Simulation summary

## ThGa2 [P6/mmm, hexagonal]
r2SCAN results
unscreened plasma frequency: 2.87 eV
Fermi velocity vF (rms): 6.02 ×10⁵ m/s
ρ0 × λ: 36.8 ×10⁻¹⁶ Ω m²
plasma frequency along the direction where it is lowest: 2.59 eV
Drude plasma energy (maximum over directions): 2.99 eV
ρλ product along the best axis: 34.0 ×10⁻¹⁶ Ω m²

## SrMo3S4 [P-1, triclinic]
r2SCAN+rVV10 results
net spin moment: 0.00 μ_B/atom

## B4P3Sb [P3m1], +1% uniaxial strain along [1-100]
PBEsol results
lowest ω_opt(Γ) (< 0 if imaginary): 104.0 cm⁻¹

## Cu2ZnSnSe4 [I-42m, tetragonal], Vac_Zn, under the most favorable growth conditions for the defect
r2SCAN with HSE06 band edges results
remark: further charges may be stable
defect formation energy at mid-gap: 1.26 eV

## Zr2Pt9Bi [P4/mmm, tetragonal]
r2SCAN results
reflectance (λ = 450 nm): 59 %
reflectance (λ = 550 nm): 55 %
reflectance (λ = 633 nm): 60 %
reflectance (λ = 650 nm): 60 %

## Ag2RhBr6 [P-31m, trigonal]
r2SCAN+rVV10 results
Br quadrupolar coupling constant CQ (absolute value): 216 MHz
highest pure quadrupole resonance frequency of bromine: 108 MHz

## tetragonal SrMoO4
the study of doping limits (r2SCAN+rVV10, against HSE06's band edges) results
upper limit of the Fermi level under n-type doping, measured down from the CBM: -0.29 eV
p-type doping limit above the VBM: 0.93 eV
lower of the n-type and p-type doping limits: -0.29 eV

## HfNiGa [P-62m, hexagonal]
r2SCAN results
shear modulus of elasticity: 92.1 GPa
Young modulus: 233 GPa
transverse contraction ratio: 0.26
density ρ: 11.2 g cm⁻³
bulk modulus B: 163 GPa
universal anisotropy factor AU: 0.46